tetragonal Ca-Rh-Pd compound Ca<sub>4</sub>RhPd<sub>3</sub> (No. 123), neutral Rh-site vacancy, 32 atoms per supercell, pure elements as reference by rev-vdW-DF2 (remark: doubtful: it includes the strain energy of another functional's geometry) => formation energy 0.1 eV
monoclinic hafnium indium telluride (Hf<sub>2</sub>InTe<sub>4</sub>) (No. 10), neutral In-on-Hf antisite (site 2 of 2), 28 atoms per supercell, pure elements as reference by HSE (remark: doubtful: it includes the strain energy of another functional's geometry) => formation energy 1.4 eV
La6In2NO (Fm-3m), neutral O vacancy, 40-atom cell, from the pure elements by MACE-MPA-0 (machine-learned potential) => formation energy 6.6 eV
BeCdGe2As4 (I-4), neutral Li interstitial, 32-atom cell, from the pure elements by HSE (remark: doubtful: it includes the strain energy of another functional's geometry) => formation energy 0.2 eV
tetragonal Fe-Mn-Al compound FeMnAl<sub>2</sub> (No. 123), neutral Fe-site vacancy, 32 atoms per supercell, pure elements as reference by r²SCAN (remark: doubtful: the cells may be in different spin or electronic states, so their differences needn't come from the stated change) => formation energy -1.3 eV